Calculations on orthorhombic Y3SbO7 in Cmcm, #63 with r2SCAN yield a root-mean-square displacement of oxygen atoms along a at 298 K of 0.091 Å, an RMS atomic displacement (O, b axis, 298 K) of 0.082 Å and a 298 K rms displacement ⟨u_c²⟩^(1/2) of oxygen atoms of 0.074 Å.
With r2SCAN+rVV10, we obtain for monoclinic InGa5S8 in Cc, #9 a theoretical density of 3.77 g/cm³, an energy above the convex hull of competing phases of 16 meV/atom and an E_coh per atom of 3.80 eV atom⁻¹.
Calculations on monoclinic HfAs8O18 in C2/c, #15 with r2SCAN yield an energy above hull (E_hull) of 0.0 meV/atom, an E_coh per atom of 4.53 eV atom⁻¹, a theoretical density of 4.77 g/cm³ and a formation energy E_f calculated with spin–orbit coupling (SOC) of -1.553 eV atom⁻¹.
Calculations on an Ag vacancy (VAg) in tetragonal AgCuIn2S4 in I-42m, #121 (in the growth environment that most promotes this defect) with r2SCAN with HSE06 band edges yield an energy of defect formation with the Fermi level at the gap centre of 0.45 eV.
With r2SCAN+U, we obtain for monoclinic NiP2O7 in P21, #4 an average on-site force constant of Ni of 525 N/m, an average on-site force constant of P of 898 N/m and an average on-site force constant of O of 367 N/m.
With r2SCAN, we obtain for the (100) monoclinic CuAuSe4 surface in P21/m, #11 (Cu termination above Se) an E_surf of 0.40 J/m².
With r2SCAN+rVV10, we obtain for monoclinic Mo2Te3Se in Pm, #6 a K_0 of 39 GPa.
Calculations on trigonal ZrTiAs2 in P-3m1, #164 with r2SCAN yield a ΔE_f of -1.18 eV atom⁻¹.
With r2SCAN, we obtain for the (130) orthorhombic Ti3SiC surface in Cmcm, #63 (Si termination above Ti) an electron work function of 4.20 eV.
Calculations on FeGa2(PO4)3 in C2 with r2SCAN+U and HSE06 (remark: signs depend on the cell's orientation) yield a piezo constant e34 of 0.03 C/m2 and a piezo constant e36 of -0.02 C/m2.
Calculations on hole carriers in rhombohedral ScInS2 in R3m, #160 with HSE06 + spin-orbit coupling yield an absolute Seebeck coefficient S(T = 600 K) at doping level N = 1e+18 cm⁻³ of 471 μV/K, an absolute Seebeck coefficient S(T = 600 K) at doping level N = 1e+19 cm⁻³ of 276 μV/K and an absolute Seebeck coefficient S(T = 600 K) at doping level N = 1e+20 cm⁻³ of 108 μV/K.
With PBEsol, we obtain for tetragonal ZrV2CuN in P4/mmm, #123 a K_0 of 202 GPa.
With r2SCAN + spin-orbit coupling, we obtain for monoclinic Cs6H2Br3Cl in C2/m, #12 a valence-band spin splitting Δ_v of 0.00 meV, a valence-band spin-splitting strength α_v of 0.00 eV Å, a CB spin splitting of 0.00 meV and a SOC-induced spin-splitting parameter α (conduction band) of 0.00 eV Å.
With r2SCAN, we obtain for rhombohedral Li3Pd3Zn2 in R3m, #160 a volume-normalised absorption cross-section of a small spherical particle in water over 400–700 nm of 26 μm²/μm³ and a volume-normalised absorption cross-section of a small spherical particle in water over 700–1350 nm of 3.9 μm²/μm³.
With r2SCAN, we obtain for Ca2PuZrN4 in P2/m a density of states effective mass for electrons of 0.62 m₀, an effective density of states in the conduction band at 300 K of 1.2e+19 cm^-3, an energy separation to the next conduction band of the same spin of 0.00 eV, an effective mass (holes) of 1.1 m₀, a hole DOS mass m_dh of 1.2 m₀ and an effective valence band density of states (300 K) of 3.4e+19 cm^-3.
With r2SCAN, we obtain for orthorhombic NaPtIrO4 in Imma, #74 a density of states effective mass for electrons of 0.79 m₀, an effective density of states in the conduction band at 300 K of 1.8e+19 cm^-3, an energy offset of the second conduction band from the first of 0.37 eV, an effective mass (holes) of 2.2 m₀, a hole DOS mass m_dh of 5.0 m₀ and an effective valence band density of states (300 K) of 2.8e+20 cm^-3.
With r2SCAN, we obtain for orthorhombic MgAuO2 in Cmmm, #65 a root-mean-square displacement of oxygen atoms along a at 298 K of 0.084 Å, an RMS atomic displacement (O, b axis, 298 K) of 0.069 Å and a 298 K rms displacement ⟨u_c²⟩^(1/2) of oxygen atoms of 0.078 Å.
With r2SCAN+rVV10, we obtain for zirconium dihydride (101) (I4/mmm) deposited on BaCu2O2(100) (I41/amd) (remark: this method failed a lab check: work of separation) a work of separation W_sep of 1.19 J/m².
Calculations on tetragonal FePt4Ag in P4/mmm, #123 with r2SCAN yield a second-order elastic constant C11 of 373 GPa, a second-order elastic constant C12 of 118 GPa, a second-order elastic constant C13 of 167 GPa, a second-order elastic constant C33 of 278 GPa, a second-order elastic constant C44 of 70.5 GPa and a second-order elastic constant C66 of 35.1 GPa.
With r2SCAN+rVV10, we obtain for TiAl(101) on Ta2C(0001) (anti-CdI2 structure) a work of separation W_sep of 4.52 J/m², an adhesion work (no more than twice the surface energy of the metal) of 4.09 J/m², a θ_c of 0 deg and an equilibrium interfacial distance d_0 of 2.39 Å.
Calculations on monoclinic MgAg3ZnGa in P21/m, #11 with r2SCAN yield a bare intraband plasma frequency ħω_p of 6.06 eV, a minimum principal-axis bare plasma energy ħω_p,min of 5.44 eV, a lowest bulk plasmon energy of 9.85 eV, a Q_LSP (−ε′/ε″) at 633 nm of 1.5, a solar absorptance α_s (opaque) of 19 % and a VLT (10 nm film) of 23 %.
Calculations on In3GaN2As2 in Cm with PBEsol yield a ΔE_f of -0.03 eV atom⁻¹.
Calculations on Rh in Fm-3m with r2SCAN yield an electron-phonon resistivity at 300 K of 4.6 μΩ·cm. Experimentally, it has a resistivity of 4.55 μΩ cm (273 K, printed as conductivity).
Calculations on (HfO2)0.543(ZrO2)0.309(Y2O3)0.064(TiO2)0.085 glass with r2SCAN+rVV10 (remark: a learned potential made the glass; this method failed its lab check; its conductivities tend to be low) yield an Allen–Feldman thermal conductivity κ_AF at 300 K of 0.881 W/m-K and a thermal diffusivity a (T = 300 K) of 0.348 mm²/s.
Calculations on tetragonal Ba4Nb3O10 in I4/mmm, #139 with r2SCAN yield a ΔE_f of -3.08 eV atom⁻¹.
With r2SCAN+U+rVV10 shifted to the HSE06 gap, we obtain for monoclinic LiCoCl3 in P21/m, #11 an index of refraction at 589 nm for light polarized 4° from the c-axis of 1.73, a refractive index for 589 nm light polarised parallel to the b-axis of 1.74 and a refractive index n for 589 nm light polarised nearly normal to the b–c plane of 1.75.
With r2SCAN+rVV10 shifted to the HSE06 gap, we obtain for PbGeTe2 in R-3m an ordinary-ray index of refraction at a wavelength of 589 nm of 5.45 and a RI at 589 nm (along c) of 5.44.
With HSE06, we obtain for triclinic disilver dichromate in P-1, #2 a computed E_g of 2.45 eV.
With r2SCAN, we obtain for triclinic Mo2Pd4Pt3 in P-1, #2 a bare intraband plasma frequency ħω_p of 3.44 eV, a minimum principal-axis bare plasma energy ħω_p,min of 2.99 eV, a Q_LSP (−ε′/ε″) at 633 nm of 0.20, a solar absorptance α_s (opaque) of 30 %, a VLT (10 nm film) of 9 % and a spectral extent of optical hyperbolicity of 0.00 eV.
Calculations on tetragonal Ca5Si3F in I4/mcm, #140 with r2SCAN yield a density of states at the Fermi energy of 0.34 per eV per atom.
Calculations on α-trimagnesium dibismuthide in P-3m1, #164 with HSE06 + spin-orbit coupling yield a ratio of electrical conductivity to relaxation time at 300 K without doping of 26 ×10¹⁸ per Ω m s, a ratio of electrical conductivity to relaxation time at 600 K without doping of 29 ×10¹⁸ per Ω m s and a ratio of electrical conductivity to relaxation time at 900 K without doping of 34 ×10¹⁸ per Ω m s.
With r2SCAN with HSE06 band edges, we obtain for Zr-site Nb (NbZr) in tetragonal Ba4Zr3O10 in I4/mmm, #139 (site 2a: 0 0 0) (remark: further charges may be stable) an unpaired electron number in the q = +1 state of 0.00 and an unpaired electron number in the q = 0 state of 1.